DFT results

BiSbTe3 (R3m) | rev-vdW-DF2 | volume of the unit cell (hexagonal axes, 15 atoms): 506.1 Å³
Na3AgU2Se6 (C2/m, no. 12) | r²SCAN+rVV10 | volume of the unit cell: 602.6 Å³ | number of formula units Z: 2
orthoferrite SmFeO3 (Pnma, no. 62) | HSE06 | volume of the unit cell (20 atoms): 232.2 Å³
MnNbO4 (P-1, no. 2) | r²SCAN+U | volume of the unit cell (12 atoms): 133.1 Å³
Li2ZrN2 (P-3m1) | r2SCAN | volume of the unit cell: 50.55 Å³ | number of formula units Z: 1
cubic BaCl2 (Fm-3m) | r²SCAN+rVV10 | volume of the unit cell: 387.4 Å³ | number of formula units Z: 4 | volume per atom: 32.28 Å³
HfTi5N6 (P-6m2, no. 187) | HISS | volume of the unit cell: 115.3 Å³ | number of formula units Z: 1 | volume per atom: 9.606 Å³
TaMn4Co10Ge5 (I4/m) | r2SCAN | volume of the unit cell: 474.4 Å³ | number of atoms in the cell: 40 | volume per atom: 11.86 Å³
In6N5P (Cm, no. 8) | GFN1-xTB (tight binding) | volume of the unit cell (24 atoms): 452.9 Å³
LaHfPO6 (P312, no. 149) | PBEsol | volume of the unit cell: 112.4 Å³ | number of atoms in the cell: 9
Sr3Ge2As4 (C2/c, no. 15) | r2SCAN | volume of the unit cell (Z = 4): 1008 Å³
W2Si3C5 (R3m, no. 160) | r2SCAN | volume of the unit cell (hexagonal axes, Z = 3): 338.9 Å³
CsAgSe (Cmcm, no. 63) | PET-MAD-S 1.6+D3(BJ) (machine-learned potential) | volume of the unit cell: 465.6 Å³ | number of atoms in the cell: 12
Ca3Hg3As2Sb (P-62m, no. 189) | MS1 | volume of the unit cell: 228.8 Å³ | number of atoms in the cell: 9
YSc2GaN4 (Cmmm, no. 65) | PBEsol | volume of the unit cell: 184.6 Å³ | number of formula units Z: 2 | volume per atom: 11.54 Å³
Li2PbF6 (P-31m) | PET-MAD-S 1.6 (machine-learned potential) | volume of the unit cell: 101.7 Å³ | number of atoms in the cell: 9
TaGe2 (tantalum digermanide) (Pnma, no. 62) | r2SCAN | volume of the unit cell (12 atoms): 202.0 Å³
SrGa4Se7 (Pc, no. 7) | r²SCAN+rVV10 | volume of the unit cell (Z = 2): 631.4 Å³
Co2Ag2Ru3 (Cm) | PBEsol | volume of the unit cell (14 atoms): 189.2 Å³
MnFe3 (P4/mmm) | PBEsol | volume of the unit cell: 42.96 Å³ | number of formula units Z: 1
CaSc3SbTe4 (P2_1/m, no. 11) | r2SCAN | volume of the unit cell (Z = 2): 548.5 Å³
α-stannous pyrophosphate (P2_1/c, no. 14) | LDA | volume of the unit cell: 316.2 Å³ | number of atoms in the cell: 22
Cs4BaI6 (Immm, no. 71) | r²SCAN+rVV10 | volume of the unit cell: 1058 Å³ | number of formula units Z: 2
zinc-blende GaP (F-43m) | PBE | volume of the unit cell: 169.9 Å³ | number of formula units Z: 4 | volume per atom: 21.24 Å³
rock-salt PbTe (Fm-3m) | PBEsol | volume of the unit cell (8 atoms): 267.6 Å³
Mg4LaGe3 (P4/mmm, no. 123) | vdW-DF-C09 | volume of the unit cell (Z = 1): 176.3 Å³
Zr3AgAu5Al3 (Imm2, no. 44) | EAM (force field) | volume of the unit cell: 464.8 Å³ | number of formula units Z: 2
Sr3SnGe2F18 (R32, no. 155) | r2SCAN | volume of the unit cell (hexagonal axes): 1136 Å³ | number of atoms in the cell: 72
Ti2Ir2BiSb (P-4m2, no. 115) | HSE06 | volume of the unit cell: 117.5 Å³ | number of formula units Z: 1
Sn3CdS4 (Pm-3m, no. 221) | MACE-MPA-0 (machine-learned potential) | volume of the unit cell: 192.8 Å³ | number of atoms in the cell: 8
ordered CuI0.25Cl0.75 (P-43m, no. 215) | r2SCAN | volume of the unit cell (8 atoms): 169.1 Å³ | volume per atom: 21.14 Å³
LaScHfO5 (Fdd2, no. 43) | r2SCAN | volume of the unit cell (Z = 16): 1731 Å³ | volume per atom: 13.52 Å³